DFT results

When InMnS7Y3 in P63 is calculated with r²SCAN, the isochoric heat capacity (50 K) is 76 J/(mol K), the isochoric heat capacity (100 K) is 170 J/(mol K), the isochoric heat capacity (200 K) is 251 J/(mol K), the isochoric heat capacity (298 K) is 276 J/(mol K), the isochoric heat capacity (600 K) is 293 J/(mol K) and the isochoric heat capacity (1000 K) is 298 J/(mol K).
When Be3O4Zn in I-42m is calculated with r²SCAN, the isochoric heat capacity (50 K) is 6.4 J/(mol K), the isochoric heat capacity (100 K) is 25.6 J/(mol K), the isochoric heat capacity (200 K) is 76.0 J/(mol K), the isochoric heat capacity (298 K) is 118.4 J/(mol K), the isochoric heat capacity (600 K) is 172.0 J/(mol K) and the isochoric heat capacity (1000 K) is 188.8 J/(mol K).
We ran r²SCAN+rVV10 on lithium tellurite (Li2TeO3) in C2/c and found that its isochoric heat capacity (50 K) is 18.6 J/(mol K), its isochoric heat capacity (100 K) is 43.2 J/(mol K), its isochoric heat capacity (200 K) is 85.8 J/(mol K), its isochoric heat capacity (298 K) is 110.4 J/(mol K), its isochoric heat capacity (600 K) is 136.8 J/(mol K) and its isochoric heat capacity (1000 K) is 144.6 J/(mol K).
When CaPdSi in P21/c is calculated with r²SCAN, the isochoric heat capacity (50 K) is 19.8 J/(mol K), the isochoric heat capacity (100 K) is 44.1 J/(mol K), the isochoric heat capacity (200 K) is 63.6 J/(mol K), the isochoric heat capacity (298 K) is 69.3 J/(mol K), the isochoric heat capacity (600 K) is 73.5 J/(mol K) and the isochoric heat capacity (1000 K) is 74.4 J/(mol K).
We ran r²SCAN+U on A-site-ordered perovskite Cu3Fe4HoO12 in Im-3 and found that its isochoric heat capacity (50 K) is 48 J/(mol K), its isochoric heat capacity (100 K) is 142 J/(mol K), its isochoric heat capacity (200 K) is 296 J/(mol K), its isochoric heat capacity (298 K) is 380 J/(mol K), its isochoric heat capacity (600 K) is 462 J/(mol K) and its isochoric heat capacity (1000 K) is 486 J/(mol K).
When KSrAsO4·8H2O in I41md is calculated with r²SCAN, the isochoric heat capacity (50 K) is 78 J/(mol K), the isochoric heat capacity (100 K) is 186 J/(mol K), the isochoric heat capacity (200 K) is 313 J/(mol K), the isochoric heat capacity (298 K) is 400 J/(mol K), the isochoric heat capacity (600 K) is 533 J/(mol K) and the isochoric heat capacity (1000 K) is 614 J/(mol K).
We ran r²SCAN on PbTi2O5 in Pmmn and found that its isochoric heat capacity (50 K) is 32.8 J/(mol K), its isochoric heat capacity (100 K) is 71.2 J/(mol K), its isochoric heat capacity (200 K) is 124.8 J/(mol K), its isochoric heat capacity (298 K) is 153.6 J/(mol K), its isochoric heat capacity (600 K) is 184.8 J/(mol K) and its isochoric heat capacity (1000 K) is 193.6 J/(mol K).
We ran r²SCAN on CoNi7Si8 in P-1 and found that its isochoric heat capacity (50 K) is 38 J/(mol K), its isochoric heat capacity (100 K) is 150 J/(mol K), its isochoric heat capacity (200 K) is 293 J/(mol K), its isochoric heat capacity (298 K) is 344 J/(mol K), its isochoric heat capacity (600 K) is 384 J/(mol K) and its isochoric heat capacity (1000 K) is 394 J/(mol K).
When AsFeP in Pmn21 is calculated with r²SCAN, the isochoric heat capacity (50 K) is 5.7 J/(mol K), the isochoric heat capacity (100 K) is 25.8 J/(mol K), the isochoric heat capacity (200 K) is 53.4 J/(mol K), the isochoric heat capacity (298 K) is 63.6 J/(mol K), the isochoric heat capacity (600 K) is 71.7 J/(mol K) and the isochoric heat capacity (1000 K) is 73.8 J/(mol K).
We ran r²SCAN+U on F6MnSrZn in P312 and found that its isochoric heat capacity (50 K) is 46.8 J/(mol K), its isochoric heat capacity (100 K) is 108.0 J/(mol K), its isochoric heat capacity (200 K) is 174.6 J/(mol K), its isochoric heat capacity (298 K) is 198.9 J/(mol K), its isochoric heat capacity (600 K) is 217.8 J/(mol K) and its isochoric heat capacity (1000 K) is 222.3 J/(mol K).
We ran r²SCAN on Mn2AlSi in I4/mmm and found that its isochoric heat capacity (50 K) is 10.4 J/(mol K), its isochoric heat capacity (100 K) is 41.6 J/(mol K), its isochoric heat capacity (200 K) is 76.4 J/(mol K), its isochoric heat capacity (298 K) is 88.0 J/(mol K), its isochoric heat capacity (600 K) is 96.8 J/(mol K) and its isochoric heat capacity (1000 K) is 98.8 J/(mol K).
When FeO4Pd in I41md is calculated with r²SCAN+U, the isochoric heat capacity (50 K) is 11.4 J/(mol K), the isochoric heat capacity (100 K) is 41.4 J/(mol K), the isochoric heat capacity (200 K) is 87.0 J/(mol K), the isochoric heat capacity (298 K) is 112.8 J/(mol K), the isochoric heat capacity (600 K) is 138.0 J/(mol K) and the isochoric heat capacity (1000 K) is 145.2 J/(mol K).
We ran r²SCAN+rVV10 on Hg2MgS3 in Imm2 and found that its isochoric heat capacity (50 K) is 52.8 J/(mol K), its isochoric heat capacity (100 K) is 87.6 J/(mol K), its isochoric heat capacity (200 K) is 124.8 J/(mol K), its isochoric heat capacity (298 K) is 137.4 J/(mol K), its isochoric heat capacity (600 K) is 146.4 J/(mol K) and its isochoric heat capacity (1000 K) is 148.2 J/(mol K).
We ran r²SCAN on Mg6S5Se in C2/m and found that its isochoric heat capacity (50 K) is 41 J/(mol K), its isochoric heat capacity (100 K) is 146 J/(mol K), its isochoric heat capacity (200 K) is 244 J/(mol K), its isochoric heat capacity (298 K) is 271 J/(mol K), its isochoric heat capacity (600 K) is 292 J/(mol K) and its isochoric heat capacity (1000 K) is 296 J/(mol K).
When CaO5Ti2 in Pmmn is calculated with r²SCAN, the isochoric heat capacity (50 K) is 16.0 J/(mol K), the isochoric heat capacity (100 K) is 56.8 J/(mol K), the isochoric heat capacity (200 K) is 116.0 J/(mol K), the isochoric heat capacity (298 K) is 148.0 J/(mol K), the isochoric heat capacity (600 K) is 182.4 J/(mol K) and the isochoric heat capacity (1000 K) is 192.8 J/(mol K).
We ran r²SCAN on BaMgO7Te2 in Ama2 and found that its isochoric heat capacity (50 K) is 40 J/(mol K), its isochoric heat capacity (100 K) is 91 J/(mol K), its isochoric heat capacity (200 K) is 167 J/(mol K), its isochoric heat capacity (298 K) is 209 J/(mol K), its isochoric heat capacity (600 K) is 254 J/(mol K) and its isochoric heat capacity (1000 K) is 266 J/(mol K).
We ran r²SCAN on cobalt thiogallate (CoGa2S4) in I-42m and found that its isochoric heat capacity (50 K) is 35.7 J/(mol K), its isochoric heat capacity (100 K) is 82.6 J/(mol K), its isochoric heat capacity (200 K) is 135.8 J/(mol K), its isochoric heat capacity (298 K) is 154.7 J/(mol K), its isochoric heat capacity (600 K) is 169.4 J/(mol K) and its isochoric heat capacity (1000 K) is 172.9 J/(mol K).
When CsPdAlF6 in Pnma is calculated with r²SCAN, the isochoric heat capacity (50 K) is 52.2 J/(mol K), the isochoric heat capacity (100 K) is 99.0 J/(mol K), the isochoric heat capacity (200 K) is 158.4 J/(mol K), the isochoric heat capacity (298 K) is 187.2 J/(mol K), the isochoric heat capacity (600 K) is 213.3 J/(mol K) and the isochoric heat capacity (1000 K) is 220.5 J/(mol K).
When NiSiTe in Pca21 is calculated with r²SCAN, the isochoric heat capacity (50 K) is 14.7 J/(mol K), the isochoric heat capacity (100 K) is 39.6 J/(mol K), the isochoric heat capacity (200 K) is 61.8 J/(mol K), the isochoric heat capacity (298 K) is 68.4 J/(mol K), the isochoric heat capacity (600 K) is 73.2 J/(mol K) and the isochoric heat capacity (1000 K) is 74.1 J/(mol K).
We ran r²SCAN+rVV10 on hexagonal antiperovskite Ba3NSb and found that its isochoric heat capacity (50 K) is 67.0 J/(mol K), its isochoric heat capacity (100 K) is 95.5 J/(mol K), its isochoric heat capacity (200 K) is 113.5 J/(mol K), its isochoric heat capacity (298 K) is 119.0 J/(mol K), its isochoric heat capacity (600 K) is 123.0 J/(mol K) and its isochoric heat capacity (1000 K) is 124.0 J/(mol K).
We ran r²SCAN on Li4RhSbO6 in C2 and found that its isochoric heat capacity (50 K) is 18 J/(mol K), its isochoric heat capacity (100 K) is 72 J/(mol K), its isochoric heat capacity (200 K) is 173 J/(mol K), its isochoric heat capacity (298 K) is 226 J/(mol K), its isochoric heat capacity (600 K) is 277 J/(mol K) and its isochoric heat capacity (1000 K) is 292 J/(mol K).
Measurements on ZnO (wurtzite, P63mc) find a heat capacity of 40.2 J/(mol K) (298 K). When zinc monoxide (ZnO) in P3m1 is calculated with r²SCAN, the isochoric heat capacity (50 K) is 8.0 J/(mol K), the isochoric heat capacity (100 K) is 18.0 J/(mol K), the isochoric heat capacity (200 K) is 32.4 J/(mol K), the isochoric heat capacity (298 K) is 39.8 J/(mol K), the isochoric heat capacity (600 K) is 47.0 J/(mol K) and the isochoric heat capacity (1000 K) is 48.8 J/(mol K).
We ran r²SCAN+rVV10 on AlBiCl6 in P21/c and found that its isochoric heat capacity (50 K) is 78.4 J/(mol K), its isochoric heat capacity (100 K) is 127.2 J/(mol K), its isochoric heat capacity (200 K) is 167.2 J/(mol K), its isochoric heat capacity (298 K) is 182.4 J/(mol K), its isochoric heat capacity (600 K) is 194.4 J/(mol K) and its isochoric heat capacity (1000 K) is 197.6 J/(mol K).
When MgO4Ru in Pnc2 is calculated with r²SCAN, the isochoric heat capacity (50 K) is 9.0 J/(mol K), the isochoric heat capacity (100 K) is 36.0 J/(mol K), the isochoric heat capacity (200 K) is 85.2 J/(mol K), the isochoric heat capacity (298 K) is 111.6 J/(mol K), the isochoric heat capacity (600 K) is 138.0 J/(mol K) and the isochoric heat capacity (1000 K) is 145.2 J/(mol K).